Simulation summary

crystal & theory & remark & lattice thermal conductivity at 300 K [W/(m·K)] \\
\hline
Co₉Zr glass & r2SCAN & a learned potential made the glass; this method failed its lab check & 0.88 \\
amorphous Co69Nb17Si14 & r2SCAN & a learned potential made the glass; this method failed its lab check & 0.84 \\